Simulation summary

Formula; Space group; System; Method; Result
intermetallic SrPd3Zn2; P6/mmm; at: L; PBEsol, harmonic; "softest optical mode frequency at q = 0 in GGA-PBEsol (negative if unstable) 52 cm^-1; highest Γ-point phonon frequency without LO-TO splitting (PBEsol) 258 cm^-1; lowest phonon frequency at cell-doubling q-points (PBEsol, negative if imaginary) 34 cm^-1; GGA-PBEsol frequency of the leading phonon instability (negative, 0 if absent) 0 cm^-1; highest phonon frequency calculated with PBEsol 278 cm^-1; mean vibrational frequency calculated with the PBEsol functional 138 cm^-1"
strontium rhodium germanide (SrRh2Ge2); I4/mmm; element: Ge; PBEsol, harmonic; "softest optical mode frequency at q = 0 in GGA-PBEsol (negative if unstable) 125 cm^-1; highest Γ-point phonon frequency without LO-TO splitting (PBEsol) 263 cm^-1; lowest phonon frequency at cell-doubling q-points (PBEsol, negative if imaginary) 70 cm^-1; GGA-PBEsol frequency of the leading phonon instability (negative, 0 if absent) 0 cm^-1; highest phonon frequency calculated with PBEsol 263 cm^-1; mean vibrational frequency calculated with the PBEsol functional 166 cm^-1"
erbium magnesium fluoride (ErMgF5); Immm; -; PBEsol, harmonic; "softest optical mode frequency at q = 0 in GGA-PBEsol (negative if unstable) 88 cm^-1; highest Γ-point phonon frequency without LO-TO splitting (PBEsol) 505 cm^-1; lowest phonon frequency at cell-doubling q-points (PBEsol, negative if imaginary) 32 cm^-1; GGA-PBEsol frequency of the leading phonon instability (negative, 0 if absent) 0 cm^-1; highest phonon frequency calculated with PBEsol 527 cm^-1; mean vibrational frequency calculated with the PBEsol functional 282 cm^-1"
HfSiSe; P4/nmm; -; PBEsol, harmonic; "softest optical mode frequency at q = 0 in GGA-PBEsol (negative if unstable) 96 cm^-1; highest Γ-point phonon frequency without LO-TO splitting (PBEsol) 334 cm^-1; lowest phonon frequency at cell-doubling q-points (PBEsol, negative if imaginary) 58 cm^-1; GGA-PBEsol frequency of the leading phonon instability (negative, 0 if absent) 0 cm^-1; highest phonon frequency calculated with PBEsol 392 cm^-1; mean vibrational frequency calculated with the PBEsol functional 205 cm^-1"
lutetium gold silicide (LuAuSi); P-6m2; element: Au; PBEsol, harmonic; "softest optical mode frequency at q = 0 in GGA-PBEsol (negative if unstable) 91 cm^-1; highest Γ-point phonon frequency without LO-TO splitting (PBEsol) 313 cm^-1; lowest phonon frequency at cell-doubling q-points (PBEsol, negative if imaginary) 43 cm^-1; GGA-PBEsol frequency of the leading phonon instability (negative, 0 if absent) 0 cm^-1; highest phonon frequency calculated with PBEsol 361 cm^-1; mean vibrational frequency calculated with the PBEsol functional 158 cm^-1"
lithium titanium nitride (Li2TiN2); P-3m1; -; PBEsol, harmonic; "softest optical mode frequency at q = 0 in GGA-PBEsol (negative if unstable) 147 cm^-1; highest Γ-point phonon frequency without LO-TO splitting (PBEsol) 687 cm^-1; lowest phonon frequency at cell-doubling q-points (PBEsol, negative if imaginary) -117 cm^-1; GGA-PBEsol frequency of the leading phonon instability (negative, 0 if absent) -117 cm^-1; highest phonon frequency calculated with PBEsol 729 cm^-1"
barium palladium arsenide (BaPd4As4); I4/m; element: Ba; PBEsol, harmonic; "softest optical mode frequency at q = 0 in GGA-PBEsol (negative if unstable) 51 cm^-1; highest Γ-point phonon frequency without LO-TO splitting (PBEsol) 279 cm^-1; lowest phonon frequency at cell-doubling q-points (PBEsol, negative if imaginary) -14 cm^-1; GGA-PBEsol frequency of the leading phonon instability (negative, 0 if absent) -14 cm^-1; highest phonon frequency calculated with PBEsol 281 cm^-1"
thallium thorium telluride (TlTh2Te6); Immm; -; PBEsol, harmonic; "softest optical mode frequency at q = 0 in GGA-PBEsol (negative if unstable) 26 cm^-1; highest Γ-point phonon frequency without LO-TO splitting (PBEsol) 158 cm^-1; lowest phonon frequency at cell-doubling q-points (PBEsol, negative if imaginary) 9 cm^-1; GGA-PBEsol frequency of the leading phonon instability (negative, 0 if absent) 0 cm^-1; highest phonon frequency calculated with PBEsol 160 cm^-1; mean vibrational frequency calculated with the PBEsol functional 89 cm^-1"
Na2LiCu3N2; C2/m; -; PBEsol, harmonic; "softest optical mode frequency at q = 0 in GGA-PBEsol (negative if unstable) 10 cm^-1; highest Γ-point phonon frequency without LO-TO splitting (PBEsol) 782 cm^-1; lowest phonon frequency at cell-doubling q-points (PBEsol, negative if imaginary) 34 cm^-1; GGA-PBEsol frequency of the leading phonon instability (negative, 0 if absent) 0 cm^-1; highest phonon frequency calculated with PBEsol 808 cm^-1; mean vibrational frequency calculated with the PBEsol functional 277 cm^-1"